DFT results

Task: estimate the GFN1-xTB (tight binding) result for B1 AlP.
Answer: unit cell volume (8 atoms) 138.7 Å³

Task: estimate the MACE-MPA-0 (machine-learned potential) result for PbCd₅SeTe₅ (No. 156).
Answer: unit cell volume (12 atoms) 451.5 Å³

Q: What does SevenNet-0 (machine-learned potential) give for Fe₄SeS₅ (No. 5) (remark: doubtful: it relaxed to a cell whose proportions differ from the given one's by over 8%)?
A: The unit cell volume is 288.4 Å³, the number of formula units Z is 2 and the volume per atom is 14.42 Å³.

Q: What does PBEsol give for MoCoB (No. 62)?
A: The unit cell volume is 119.5 Å³ and the number of formula units Z is 4.

Task: estimate the vdW-DF-cx result for Hf2V3Ni (R-3m).
Answer: unit cell volume (hexagonal axes) 274.7 Å³ and number of formula units Z 3

Task: estimate the HSEsol result for A15 Nb₃Ge.
Answer: unit cell volume 132.1 Å³ and number of formula units Z 2

Q: What does TM give for Ag₂CdTiTe₄ (No. 121)?
A: The unit cell volume is 505.0 Å³, the number of formula units Z is 2 and the volume per atom is 31.56 Å³.

Task: estimate the r²SCAN result for HfTiNbN₃ (No. 107).
Answer: unit cell volume (12 atoms) 128.9 Å³

Task: estimate the PBEsol result for ordered Cs₀.₅K₀.₅Ag₂Cl₂I₀.₅Br₀.₅ (No. 6).
Answer: unit cell volume 362.5 Å³ and number of atoms in the cell 12

Task: estimate the PET-OMAD-S (machine-learned potential) result for AlGaP2 (Ima2).
Answer: unit cell volume 649.3 Å³, number of formula units Z 8 and volume per atom 20.29 Å³

Q: What does r²SCAN give for rock-salt NdTe?
A: The unit cell volume (8 atoms) is 266.3 Å³ and the volume per atom is 33.29 Å³.

Q: What does PBEsol give for ScBi₂GaO₆ (No. 146)?
A: The unit cell volume (hexagonal axes, 30 atoms) is 382.8 Å³.